We ran HSE on Al₃In₅P₄Sb₄ in No. 160 ((0001) plane strained biaxially by -0.8%) and found that its volume is 27.7 Å³ per atom.
When ScY₃Sb₄ in No. 65 is calculated with r2SCAN+rVV10, the volume is 28.5 Å³ per atom.
When a random solid solution of Nb₃Te₀.₇₅Sn₀.₂₅ in No. 223 is calculated with r²SCAN, the volume is 18.3 Å³ per atom.
We ran r²SCAN on Mg₅SrSi₃ in No. 63 and found that its volume is 22.6 Å³ per atom.
We ran r2SCAN+U on FeNi₂GeO₆ in No. 1 and found that its volume is 9.6 Å³ per atom.
When KNaCu2TeSe in P3m1 (1 + 1 superlattice) is calculated with PET-OMAD-S (machine-learned potential), the volume is 23.6 Å³ per atom.
We ran r²SCAN on ZrUY₂N₅H in No. 1 and found that its volume is 13.9 Å³ per atom.
We ran PET-OMat-S (machine-learned potential) on Al₈CdCaO₁₄ in No. 5 (+0.75% strain applied along the [010] axis) and found that its volume is 12.7 Å³ per atom.